DFT results

Mn2Ga3 (P4/m) by r2SCAN => total spin moment 0.00 μB/formula unit
CoNi2Si2 (#139) by rSCAN (remark: another spin order may be lower) => total spin moment 2.08 μB per formula unit
Ti3AlB4 (#194) by r2SCAN => total spin moment 0.00 μB per formula unit
LiMn6Ga2Sn4 (#191) by r2SCAN => magnetic moment 0.00 μB per formula unit
Sc2CoBe2 (Immm) by r2SCAN => magnetic moment 0.00 μB per formula unit
La16RuO16Se3S8 (#8) by r2SCAN (remark: the magnetic order is undecided) => total magnetic moment per formula unit 2.00 μB
Mn2SeO5 (C2/m) by PBE+U => total magnetic moment 0.00 μB/formula unit
LaPd5Al2 (I4/mmm) by r2SCAN => total magnetic moment 0.00 μB/formula unit
CsBaTa3Ru8In2Sn5 (#25) by r2SCAN+rVV10 (remark: the magnetic order is undecided) => total magnetic moment 0.87 μB/formula unit
CaB2O4 (calcium metaborate) (#82) by HSE06 => net magnetic moment 0.00 μB/formula unit
TiSi2N4 (P4122) by r2SCAN => magnetic moment 0.00 μB per formula unit
Mn4NiC2As (#187) by HISS (remark: another spin order may be lower) => net magnetic moment 15.67 μB per formula unit
YNi4Zn2 (#136) by r2SCAN => net magnetic moment 0.00 μB per formula unit
MnZn4Po5 (#82) by r2SCAN+rVV10 => net magnetic moment 0.00 μB/formula unit
BaTeCl (#64) by r2SCAN+rVV10 => total spin moment per formula unit 0.00 μB
VPt7 (#139) by HSE06 => total spin moment 3.45 μB/formula unit